Task: estimate the r2SCAN+DMFT at 600 K with a fixed double counting, paramagnetic, from the conductivity under 0.5 eV result for Ga3Co2 (space group P-3m1, trigonal).
Answer: DMFT plasma frequency from the optical conductivity below 0.5 eV 4.69 eV

Task: estimate the r2SCAN+DMFT at 600 K with a fixed double counting, paramagnetic, from the conductivity under 0.5 eV result for low-temperature Al11Mn4.
Answer: DMFT plasma frequency from the optical conductivity below 0.5 eV 2.07 eV